DFT results

With r2SCAN, against HSE06's band edges, we obtain for a Mg_{Ga} center in monoclinic Ga2O3 an acceptor level position above E_v of 1.28 eV and a depth ΔE of the deepest defect level from the closer of E_c and E_v of 1.28 eV.
Calculations on Na on Sn's site in SnGeTe2 in Pm with a hydrogen-like model (on r2SCAN+rVV10's band mass) (remark: a hydrogen-like estimate) yield an acceptor level position above E_v of 0.00 eV and a depth ΔE of the deepest defect level from the closer of E_c and E_v of 0.00 eV.